DFT results

Zr-doped Al at 800 K / r2SCAN / solute relaxation volume 9.44 Å3
Nb-doped Al at 700 K / r2SCAN / solute relaxation volume 2.50 Å3